DFT results

hexagonal Al1 Na3 Sb4 Sr3 in P6_3mc | r2SCAN+rVV10 | energy above hull (E_hull) 0.0 meV atom⁻¹ | crystal binding energy relative to isolated atoms 3.12 eV per atom | ρ 3.95 g/cc | heat of formation with spin-orbit effects included -0.920 eV per atom